Computed values

La5Nb2O12 in C2/m was studied in r²SCAN, where its C44 equals 45.0 GPa, its C55 equals 57.5 GPa, its C66 equals 52.8 GPa, its C15 equals 4.3 GPa, its C25 equals 1.4 GPa and its C35 equals 3.6 GPa. Within HSE, a N_i center in rutile (titanium dioxide) is found to have a (-/3-) thermodynamic transition level above the valence band edge of 2.78 eV and a (-/3-) thermodynamic transition level below the conduction band edge of 0.62 eV. Cs3YSb2 in Ibam was studied in r²SCAN, where its shear modulus equals 6 GPa and its elastic modulus equals 15 GPa. Within r2SCAN+rVV10, NaAg2InBr6 in R3 is found to have a me* in the ab plane of 0.35 m_e and an effective electron mass in the c direction of 0.38 m_e. As measured, CaSiO3 (P-1) has a density of 2.909 g/cm³ (wollastonite, 298 K, X-ray). Within r²SCAN, breyite (CaSiO3) in P-1 is found to have a volumetric mass density of 3.08 g cm⁻³, an E_hull (compound itself excluded from the hull) of 14 meV atom⁻¹ and an E_coh of 6.32 eV atom⁻¹. tetragonal Ga2Te5(101) with an orthorhombic Cu3Ge(001) overlayer was studied in r2SCAN+rVV10, where its minimum atom–atom distance between film and substrate equals 2.43 Å and its interface dipole barrier equals 0.01 eV. BaAg2Al in R-3m was studied in PET-MAD-S 1.6 (machine-learned potential), where its lowest optical-branch frequency at the BZ center (negative for an imaginary mode) equals 61.02 cm-1. Within r2SCAN+SOC, hole transport in Ba2OSe in P4/nmm is found to have a Seebeck coefficient at 300 K and a carrier concentration of 1e+18 cm⁻³ of 644 μV/K, a Seebeck coefficient at 300 K and a carrier concentration of 1e+19 cm⁻³ of 446 μV/K, a Seebeck coefficient at 300 K and a carrier concentration of 1e+20 cm⁻³ of 254 μV/K and a Seebeck coefficient at 300 K and a carrier concentration of 1e+21 cm⁻³ of 93 μV/K. B1 calcium telluride(210) (CaTe termination above CaTe, from the bulk band edges) was studied in r2SCAN+rVV10, where its VBM depth below vacuum equals 4.80 eV. Within r²SCAN, La3Al2 in Immm is found to have an average Bader volume per La atom of 27.4 Å3 and an average Bader volume per Al atom of 32.0 Å3. Mo10Ru15Ir14Zn21 in C2/m was studied in r²SCAN, where its volumetric mass density equals 12.89 g cm⁻³, its E_hull (compound itself excluded from the hull) equals 71 meV atom⁻¹, its E_coh equals 4.87 eV atom⁻¹ and its electronic density of states at the Fermi level N(EF) equals 0.54 per eV per atom. Sr2RuAlO6 in Fm-3m was studied in HSE12s (remark: not the ground state), where its VRH shear modulus G equals 121.3 GPa, its E_Hill equals 302.1 GPa, its stiffness matrix element C11 equals 333.6 GPa, its stiffness matrix element C12 equals 129.7 GPa, its stiffness matrix element C44 equals 136.2 GPa and its maximum local spin moment equals 1.863 μB. Hf8MnPt2 in C2/m was studied in r²SCAN, where its D(EF) with spin-orbit interaction equals 0.38 per eV per atom and its cohesive energy including spin-orbit coupling equals 6.01 eV atom⁻¹. An isolated sheet of bismuth selenobromide (BiSeBr) in P63mc (thickness 1 layer) was studied in r2SCAN-L (remark: doubtful), where its CBM depth below vacuum equals 4.78 eV. Within r2SCAN+SOC, holes in K4CdAs2 in R-3m (remark: The undoped crystal's own electrons and holes change the coefficient by 10 μV/K or more up to 10¹⁹ per cm³ at 900 K, and the second set's often at heavier doping and lower temperature too. Those values, of which some even have their sign reversed, hang on the gap, and on giving electrons and holes the same relaxation time. r2SCAN usually makes a gap too narrow. HSE06 gives these bands a gap of 1.28 eV) is found to have a Seebeck coefficient at 900 K and a carrier concentration of 1e+18 cm⁻³ of -210 μV/K, a Seebeck coefficient at 900 K and a carrier concentration of 1e+19 cm⁻³ of 566 μV/K, a Seebeck coefficient at 900 K and a carrier concentration of 1e+20 cm⁻³ of 405 μV/K and a Seebeck coefficient at 900 K and a carrier concentration of 1e+21 cm⁻³ of 204 μV/K. Within r2SCAN+rVV10 with HSE06 band edges, a film of orthorhombic GeSe(100) on trigonal GeO2(10-11) is found to have a valence-band edge of the film above that of the substrate of 3.40 eV and a conduction-band edge of the film above that of the substrate of -0.70 eV.